Within r2SCAN meta-GGA, Y2Ir5GeB2 [P4/mbm, #127] is found to have an E above hull of 78 meV per atom, an E_coh per atom of 6.75 eV/atom, an electronic density of states at the Fermi level N(E_F) of 0.24 per eV per atom, a bare linear specific-heat coefficient γ_b of 5.6 mJ/(mol K²), a density of 14.24 g/cm^3 and a spin-orbit-corrected formation energy per atom of -0.715 eV/atom.
Pd4In3Ga [P4/mmm] was studied in r2SCAN meta-GGA, where its E above hull equals 37 meV per atom, its E_coh per atom equals 3.86 eV/atom, its electronic density of states at the Fermi level N(E_F) equals 0.34 per eV per atom, its bare linear specific-heat coefficient γ_b equals 6.48 mJ/(mol K²) and its density equals 10.43 g/cm^3.
Within r2SCAN meta-GGA, Sr5Si4 [C2/m, #12] is found to have an E above hull of 33 meV per atom, an E_coh per atom of 3.56 eV/atom, an electronic density of states at the Fermi level N(E_F) of 0.32 per eV per atom, a bare linear specific-heat coefficient γ_b of 6.84 mJ/(mol K²) and a density of 3.44 g/cm^3.
Within r2SCAN+rVV10, AgSn2Bi [Cmcm] is found to have an E above hull of 129 meV per atom, an E_coh per atom of 3.03 eV/atom, an electronic density of states at the Fermi level N(E_F) of 0.40 per eV per atom, a bare linear specific-heat coefficient γ_b of 3.72 mJ/(mol K²), a density of 9.04 g/cm^3 and a spin-orbit-corrected formation energy per atom of 0.120 eV/atom.
MgPd4In [Cmmm] was studied in r2SCAN meta-GGA, where its E above hull equals 70 meV per atom, its E_coh per atom equals 3.95 eV/atom, its electronic density of states at the Fermi level N(E_F) equals 0.34 per eV per atom, its bare linear specific-heat coefficient γ_b equals 4.86 mJ/(mol K²) and its density equals 9.82 g/cm^3.
SrLaPdPt [Amm2, #38] was studied in r2SCAN meta-GGA, where its E above hull equals 18 meV per atom, its E_coh per atom equals 4.80 eV/atom, its electronic density of states at the Fermi level N(E_F) equals 0.56 per eV per atom, its bare linear specific-heat coefficient γ_b equals 5.32 mJ/(mol K²), its density equals 8.40 g/cm^3 and its spin-orbit-corrected formation energy per atom equals -0.895 eV/atom.
Within r2SCAN+rVV10, BaAg2F5 [C2/m] is found to have an E above hull of 40 meV per atom, an E_coh per atom of 3.97 eV/atom, an electronic density of states at the Fermi level N(E_F) of 0.21 per eV per atom, a bare linear specific-heat coefficient γ_b of 3.84 mJ/(mol K²) and a density of 6.29 g/cm^3.
Within r2SCAN meta-GGA, FeCo2 [I4/mmm, #139] is found to have an E above hull of 147 meV per atom, an E_coh per atom of 4.71 eV/atom, an electronic density of states at the Fermi level N(E_F) of 0.68 per eV per atom, a bare linear specific-heat coefficient γ_b of 4.80 mJ/(mol K²) and a density of 8.65 g/cm^3.